{"compound": "Tl₃B₃Se₁₀", "space_group": "P1̄, #2", "method": "DFT-r2SCAN", "energy above the hull (EAH) [meV atom⁻¹]": 2, "cohesive energy (E_coh) [eV/atom]": 3.42, "theoretical density [g/cm3]": 5.68, "formation energy per atom including spin-orbit coupling [eV/atom]": -0.260}